higher manganese silicide Mn15Si26 by GGA-PBE -> Mn spin magnetic moment ms 0.10 Bohr magnetons
cubic TlMnCl3 by SCAN -> Mn spin magnetic moment ms 4.36 Bohr magnetons; vs experimental value: TlMnCl3 (phase not stated): ordered moment 4.7 μB (for Mn, 77 K)